{"formula": "EuTe2", "sg": "#129", "xc": "r2SCAN+rVV10, quasi-harmonic to first order", "mean linear thermal expansion coefficient at 300 K from r2SCAN [ppm/K]": 20.4, "Grüneisen γ (300 K, r²SCAN)": 2.02, "r2SCAN thermal pressure coefficient at 300 K [MPa/K]": 2.74}